[r2SCAN] tetragonal W12AlNb2 (space group I4/m, tetragonal): cell volume (30 atoms) = 481.5 Å³
[r2SCAN+SOC] monoclinic Sc4Te3SeS3 (space group C2, monoclinic): cell volume = 535.5 Å³, number of formula units Z = 2, volume per atom = 24.34 Å³
[PBE+U] MnFeGe2O6 (space group C2/c): cell volume = 488.4 Å³, number of atoms in the cell = 40
[PBEsol] rhombohedral AlGa5P2As4 (space group R3, rhombohedral): cell volume (hexagonal axes) = 785.2 Å³, number of formula units Z = 3
[HSE06] cubic Al4MgSr (space group F-43m, cubic): cell volume (24 atoms) = 512.8 Å³
[r2SCAN+rVV10] monoclinic C12H16N2O4S (space group C2, monoclinic): cell volume (140 atoms) = 1277 Å³
[LDA] 2H-InAs: cell volume = 110.5 Å³, number of formula units Z = 2, volume per atom = 27.63 Å³
[r2SCAN+rVV10] HfZrS4 (space group P2/m): cell volume (6 atoms) = 135.6 Å³
[MS2] YPbS2 (space group P4/mmm): cell volume = 94.37 Å³, number of atoms in the cell = 4
[PBE] orthorhombic NbTa2Ge6 (space group C222, orthorhombic): cell volume (Z = 2) = 294.9 Å³
[SevenNet-0 (machine-learned potential)] cubic InCsCl3 (space group Fm-3m, cubic): cell volume (Z = 8) = 1405 Å³, volume per atom = 35.11 Å³
[r2SCAN] trigonal AuLiAt2 (space group P3m1, trigonal): cell volume = 146.8 Å³, number of atoms in the cell = 4